Within PET-OMat-S (machine-learned potential), H6 Na3 Re1 (Fm3̄m, no. 225) is found to have a lowest optical phonon at the zone centre (negative if imaginary) of -250.9 cm⁻¹.

Within r²SCAN, half-Heusler TiPtGe (100) (outermost layer a half layer of Pt, subsurface TiGe) is found to have a tensile surface stress averaged over directions of 2.4 N/m.

Within HSE, S3 Sr2 Zn1 (Pnma, no. 62) is found to have a calculated least direct gap of 3.37 eV and a calculated band gap with spin-orbit coupling of 3.35 eV.

Within GGA-PBEsol, Zr4MoC4 (I4/m) is found to have a volume of 13.3 Å³ per atom.

Within r²SCAN+rVV10, the CdTe(110)/AgGaSe₂(101) interface is found to have a work of separation of 0.51 J/m², a shortest distance across of 2.78 Å and an interface dipole of -0.04 eV.

Ir2 Mg8 Pt1 (Immm, no. 71) was studied in r²SCAN, where its permittivity at 633 nm (ε1) equals -9.0 and its permittivity at 633 nm (ε2) equals 15.

HfZrTiNiPd3As4 (Pm) was studied in r²SCAN, where its plasma frequency equals 0.83 eV, its rms Fermi velocity equals 2.21 ×10⁵ m/s, its resistivity times mean free path equals 168 ×10⁻¹⁶ Ω m², its lowest plasma frequency equals 0.59 eV, its highest plasma frequency equals 1.00 eV and its resistivity times mean free path along best axis equals 109 ×10⁻¹⁶ Ω m².

A Na self-interstitial in Na₂SiO₂(OH)₂·4H₂O (P1̄, no. 2) (in the growth that favours it most) was studied in r²SCAN+rVV10 with HSE06 band edges (remark: further charges may be stable), where its formation energy with Fermi level at valence band top (charge +1) equals -2.44 eV.

Within r²SCAN+rVV10 with HSE06 band edges, the Se vacancy in Mg3 Se4 Zn1 (P4̄3m, no. 215) (remark: further charges may be stable) is found to have a zero phonon line (hole capture at charge 0) of 1.75 eV, a relaxation energy (hole capture at charge 0) of 1.33 eV, a mean phonon energy (hole capture at charge 0) of 18 meV, a lower bound on the Huang Rhys factor (hole capture at charge 0) of 72.2 and a classical barrier to nonradiative capture (hole capture at charge 0) of 0.03 eV.

Al3 B8 (P6/mmm, no. 191) was studied in r²SCAN, where its formation energy equals 0.00 eV per atom.

Within r²SCAN, Ru3 Sc2 Ta1 (P4/mmm, no. 123) is found to have a states at the Fermi level per eV per atom of its element (Sc 3d) of 0.22, a states at the Fermi level per eV per atom of its element (Ta 5d) of 0.13 and a states at the Fermi level per eV per atom of its element (Ru 4d) of 0.16.

Zr2V2C3 (C2/m) was studied in r²SCAN, where its elastic constant (C44) equals 130 GPa, its elastic constant (C55) equals 103 GPa, its elastic constant (C66) equals 124 GPa, its elastic constant (C15) equals -7.2 GPa, its elastic constant (C25) equals 10.1 GPa and its elastic constant (C35) equals -2.3 GPa.

Within GGA-PBEsol, As6 Bi2 Sn3 (R3m, no. 160) is found to have a lowest optical phonon at the zone centre (negative if imaginary) of 28.69 cm⁻¹.

B1 F5 Li2 (I4₁/amd, no. 141) was studied in r²SCAN, where its rms displacement at 298 K (Li, c) equals 0.137 Å, its rms displacement at 298 K (Li, perpendicular to c) equals 0.126 Å, its rms displacement at 298 K (B, c) equals 0.099 Å, its rms displacement at 298 K (B, perpendicular to c) equals 0.105 Å, its rms displacement at 298 K (F, c) equals 0.156 Å and its rms displacement at 298 K (F, perpendicular to c) equals 0.142 Å.

Within r²SCAN, Fe3 Ga9 Y2 (Cmcm, no. 63) is found to have a field gradient Vzz (Y) of 2.05 ×10²¹ V/m² and a field gradient's asymmetry (Y) of 0.61.

A Ti self-interstitial in 1T-TiS₂ was studied in HSE (remark: further charges may be stable), where its transition level above valence band (+1/0) equals 0.62 eV and its transition level below conduction band (+1/0) equals 0.00 eV.